DFT results

formula & symmetry & system & functional & remark & result \\
\hline
tetragonal Ni$_3$Pt$_2$Te & #129 & - & r²SCAN & - & shear modulus 37 GPa; Young's modulus 91 GPa \\
orthorhombic K$_6$ZnBi$_5$ (001) surface & #59 & terminated by 2 Bi, with K beneath & r2SCAN+rVV10 & - & tensile surface stress averaged over directions -0.2 N/m \\
monoclinic Co$_2$Pd$_8$Ga & #12 & - & BEEF-vdW & doubtful: it includes the strain energy of another functional's geometry & formation energy -0.09 eV/atom \\
rutile SnO2 & P42/mnm & Mg on Sn's site & HSE & the host may rearrange around Mg_Sn(+1) & transition level above valence band (+1/0) 0.41 eV; transition level below conduction band (+1/0) 2.43 eV \\
rhombohedral MgIrF$_6$ & #148 & - & r²SCAN & - & mean Bader charge (Mg) 1.81 e; mean Bader charge (Ir) 2.23 e; mean Bader charge (F) -0.67 e \\
amorphous Si82Al11Ti7 oxide & - & - & HSE & a learned potential made the glass & calculated gap with tail states 4.641 eV \\
rhombohedral CB$_4$Cl$_6$O & #160 & +4.5% shear, axes [0001] and [11$\bar{2}$0] & r2SCAN+D3(BJ) & doubtful: the result may have an error that comes from the set-up or the analysis & hole mass (harmonic mean over directions) 3.860 m_e \\
LaSbO4 & P21/c & (100) surface, ending in O over La & r²SCAN & - & outer atoms move out from slab middle (O) -0.05 Å \\
orthorhombic NaBaZrF$_7$ & #62 & - & r²SCAN & - & rms displacement along one axis at 0 K (Na) 0.068 Å; rms displacement along one axis at 0 K (Ba) 0.038 Å; rms displacement along one axis at 0 K (Zr) 0.036 Å; rms displacement along one axis at 0 K (F) 0.065 Å \\
orthorhombic SiGeN$_2$ & #31 & - & GGA-PBEsol & doubtful: two programs disagree under PBEsol & mean electron effective mass 0.42 m_e \\
monoclinic Ba$_2$ScWO$_6$ & #12 & - & r2SCAN+U & - & largest spin moment within a sphere 0.42 μB \\
MgRh4Zn2In & P4/mmm & - & r²SCAN & - & width of hyperbolic range 0.00 eV; mean interband ε2 from 800 to 2500 nm 16 \\
F$\bar{4}$3m InP(110) deposited on I$\bar{4}$2d CuAlTe$_2$(110) & - & - & r2SCAN+rVV10 with dielectric-dependent hybrid r2SCAN band edges & - & valence offset (film less substrate) -0.49 eV \\
trigonal RbNaUCl$_6$ & #163 & - & r2SCAN+U shifted to the HSE06 gap & - & onset of direct absorption at 1 per μm 4.87 eV; calculated onset above band gap 1.54 eV; onset of direct absorption at 10 per μm 4.93 eV; direct absorption at 589 nm 0.00 per μm; efficiency of an ideal solar cell 0.5 μm thick by direct absorption 0.2 % \\
hexagonal BaCuAs & #187 & - & r2SCAN+rVV10 and r2SCAN & signs depend on the cell's orientation & piezoelectric strain coefficient (d22) -3.4 pC/N \\
hexagonal WRu$_3$ & #187 & - & r²SCAN & - & resistivity rise at 300 K 0.37 % per K; resistivity at 77 K 2.6 μΩ cm; resistivity of 8nm wire along best of three axes at 300 K 23 μΩ cm; current weighted mean free path at 300 K 3.9 nm; Drude lifetime at 300 K 5.4 fs; electronic thermal conductivity by Wiedemann Franz at 300 K 40 W/(m K) \\